Simulation summary

[r2SCAN meta-GGA] PdNi5Ta2 (P4/mmm): volume of the unit cell = 100.7 Å³, number of formula units Z = 1
[MS-B86bl] Sn2Rh (Fm-3m): volume of the conventional unit cell = 254.9 Å³, number of atoms in the cell = 12
[r2SCAN meta-GGA] IrCaGe3 (I4mm): volume of the unit cell = 194.8 Å³, number of atoms in the cell = 10, volume per atom = 19.48 Å³
[r2SCAN meta-GGA] Ti3Sn2N5 (C2/m): cell volume V = 250.0 Å³, number of formula units Z = 2, volume per atom = 12.50 Å³
[DFT (PBEsol)] Cd3ZnBa8 (C2/m): volume of the conventional unit cell (24 atoms) = 1025 Å³
[r2SCAN+rVV10] La2CoAuC (P4/mmm): cell volume V = 103.4 Å³, number of atoms in the cell = 5
[DFT (PBEsol)] AlIn4PAs4 (Cm): cell volume = 528.6 Å³, number of formula units Z = 2, volume per atom = 26.43 Å³
[r2SCAN meta-GGA] FePbO3 (R3): cell volume V (hexagonal axes, Z = 6) = 367.5 Å³
[DFT-LDA] D022 Ni3Ta: cell volume (8 atoms) = 92.52 Å³
[r2SCAN+rVV10] CuB9N9I (P-6): volume of the unit cell (20 atoms) = 223.0 Å³
[r2SCAN+rVV10] BiTlS2 (P4/nmm): unit-cell volume = 214.6 Å³, number of atoms in the cell = 8, volume per atom = 26.83 Å³
[MACE-MPA-0 (machine-learned potential)] Zr8Ga3Co (P422): cell volume V (12 atoms) = 239.2 Å³
[Stillinger-Weber (force field)] Cd2SeTe (R3m): volume of the conventional unit cell (hexagonal axes) = 737.8 Å³, number of formula units Z = 6
[HSE06 hybrid DFT] Bi2Sr4O (I4mm): unit cell volume = 444.4 Å³, number of atoms in the cell = 14
[SevenNet-l3i5 (machine-learned potential)] SrI2 (P6_3/mmc): volume of the conventional unit cell (6 atoms) = 235.6 Å³
[RPBE] Hg5Se2Te3 (I-4m2): unit cell volume (20 atoms) = 714.1 Å³, volume per atom = 35.70 Å³